Within PBE, Al$_2$Fe$_6$C (space group #123) is found to have a unit cell volume (9 atoms) of 100.5 Å³.
Ni$_2$Fe$_3$ (space group #12) was studied in PBE, where its unit-cell volume equals 114.7 Å³, its number of atoms in the cell equals 10 and its volume per atom equals 11.47 Å³.
Within AM05, ZnAgMg$_2$Ba (space group #107) is found to have a cell volume V (10 atoms) of 256.2 Å³ and a volume per atom of 25.62 Å³.
Within r2SCAN, Na$_2$Br$_3$ (space group #167) is found to have a unit cell volume (hexagonal axes) of 867.1 Å³, a number of formula units Z of 6 and a volume per atom of 28.90 Å³.
Na2Ce(CO3)(PO4) (space group P21/m) was studied in r²SCAN+U, where its volume of the conventional unit cell (24 atoms) equals 344.6 Å³.
Within r2SCAN, AlTlIr$_4$Mn$_2$ (space group #123) (remark: not the ground state) is found to have a unit cell volume (Z = 1) of 118.2 Å³.
AuPtPdHf (space group #22) was studied in r2SCAN, where its cell volume equals 265.1 Å³, its number of formula units Z equals 4 and its volume per atom equals 16.57 Å³.
Ru$_3$ULa$_3$ (space group #161) was studied in r2SCAN, where its unit cell volume (hexagonal axes, Z = 6) equals 1102 Å³.
Within HSE06, Ir$_3$Nb$_2$Mg (space group #123) is found to have a cell volume (Z = 1) of 92.70 Å³.
Within r2SCAN, Zn$_5$Pd (space group #65) is found to have a unit cell volume (12 atoms) of 166.6 Å³.
Within r²SCAN+rVV10, fluorite-type NiSi$_2$ is found to have a unit cell volume of 155.2 Å³, a number of formula units Z of 4 and a volume per atom of 12.94 Å³.
Within r2SCAN, WK$_2$O$_4$ (space group #227) is found to have a unit cell volume of 988.0 Å³ and a number of formula units Z of 8.